DFT results

DFT (r2SCAN) predicts that Y3Ga5Al6 (Pmmn) has a minimum gallium–aluminum bond distance d_min of 2.51 angstrom, a NN Al–Al separation of 2.62 angstrom and a minimum yttrium–gallium bond distance d_min of 3.06 angstrom.
DFT (r2SCAN) gives Mg2PaPuO8 (Cmmm) a minimum plutonium–oxygen bond distance d_min of 1.89 angstrom, a minimum protactinium–oxygen bond distance d_min of 2.02 angstrom and a minimum magnesium–oxygen bond distance d_min of 2.03 angstrom.